1. TiCo3 in Fm-3m: r²SCAN cell volume 193.4 Å³, number of atoms in the cell 16
2. SrGa in Cmcm: r²SCAN unit cell volume (8 atoms) 250.2 Å³
3. RaMgSbH in P3m1: PET-MAD-S 1.6 (machine-learned potential) cell volume V (4 atoms) 111.9 Å³
4. Cu2ZnGeTe3S in Cm: r²SCAN unit cell volume 396.8 Å³, number of atoms in the cell 16
5. MoCu2Ni in P4/mmm: r2SCAN+rVV10 (remark: doubtful: a missing or small moment may come from starting with too little spin, or none) cell volume V 49.60 Å³, number of atoms in the cell 4, volume per atom 12.40 Å³
6. LiScS2 in P-6m2: GGA-PBEsol unit cell volume 81.72 Å³, number of atoms in the cell 4
7. Li2ICl in P4/mmm: GGA-PBE unit cell volume 90.97 Å³, number of formula units Z 1
8. Rb2NaZrOF5 in I4mm: SevenNet-l3i5 (machine-learned potential) unit cell volume (20 atoms) 352.3 Å³
9. WCu2In in P4/mmm: OFR2 cell volume (4 atoms) 58.68 Å³
10. rhenium triboride in R-3m: r2SCAN+SOC unit cell volume (hexagonal axes) 217.3 Å³, number of formula units Z 6
11. Cd4Zn2SeS5 in P3m1: Stillinger-Weber (force field) unit-cell volume (Z = 1) 280.7 Å³
12. BaPaZnP3 in P21/m: r2SCAN+rVV10 unit cell volume 309.8 Å³, number of formula units Z 2
13. HfP in Fm-3m: GGA-PBE unit-cell volume (8 atoms) 143.8 Å³, volume per atom 17.97 Å³
14. Mg6ZnS7 in I-4m2: MACE-MPA-0 (machine-learned potential) volume of the unit cell (Z = 2) 637.6 Å³
15. La8Pb5Ge in I-4: r²SCAN conventional cell volume 954.0 Å³, number of atoms in the cell 28, volume per atom 34.07 Å³
16. Zn2STe in R3m: PET-MAD-S 1.6 (machine-learned potential) unit cell volume (hexagonal axes) 287.2 Å³, number of formula units Z 3, volume per atom 23.93 Å³
17. BaMgI4 in P21/c: HSEsol conventional cell volume (Z = 4) 1014 Å³
18. ZrNbN2 in P-6m2: r²SCAN volume of the unit cell (4 atoms) 45.72 Å³
19. C15 TaV2 in Fd-3m: r2SCAN+D3(BJ)+SOC unit cell volume 351.4 Å³, number of atoms in the cell 24
20. TaNbP2 in Pm: r²SCAN unit cell volume (4 atoms) 61.60 Å³, volume per atom 15.40 Å³
21. Ba2YbTaO6 in Fm-3m: r²SCAN volume of the conventional unit cell 592.4 Å³, number of atoms in the cell 40
22. MnCoSi2 in P4/mmm: GGA-PBEsol cell volume V 41.51 Å³, number of formula units Z 1
23. aluminium oxyfluoride in Pnma: HSE unit cell volume 121.2 Å³, number of formula units Z 4
24. KNbOBr4 in C2: r2SCAN+rVV10 unit-cell volume 379.1 Å³, number of atoms in the cell 14, volume per atom 27.08 Å³
25. Hf2GeN in P63/mmc: HSE volume of the conventional unit cell 121.4 Å³, number of formula units Z 2
26. WPt12Cu3 in P4/mmm: r²SCAN cell volume (16 atoms) 234.2 Å³
27. MoIr in P-6m2: GGA-PBEsol conventional cell volume (2 atoms) 29.01 Å³, volume per atom 14.51 Å³
28. bcc indium: PW91 conventional cell volume 54.70 Å³, number of atoms in the cell 2
29. AsNbO4 in P-1: MACE-MPA-0 (machine-learned potential) unit cell volume 345.6 Å³, number of atoms in the cell 24
30. Sn2GePb in C2/m: PET-OMat-S (machine-learned potential) unit cell volume 557.5 Å³, number of atoms in the cell 16, volume per atom 34.85 Å³
31. FeBr2 in P-3m1: OFR2 volume of the unit cell 74.88 Å³, number of atoms in the cell 3, volume per atom 24.96 Å³
32. ZnAl2S4 in I-4: GGA-PBEsol cell volume 285.5 Å³, number of atoms in the cell 14